{"formula": "CuNiGe3O8", "sg": "Cm, monoclinic", "xc": "PBEsol+U", "remark": "doubtful: it includes the strain energy of another functional's geometry", "energy of mixing from Ni2Ge3O8 and Cu2Ge3O8 in the C2/m structure [meV/atom]": 0.367}